r²SCAN run on (010) triclinic Ba₃O₁₁Te₄ surface in P1̄, No. 2, Ba termination above O finished: isotropic surface stress f (tensile positive) = -0.2 N/m
r²SCAN run on Hf3Si in Pm-3m, (110) surface, ending in half a plane of Hf over HfSi finished: isotropic surface stress f (tensile positive) = 2.7 N/m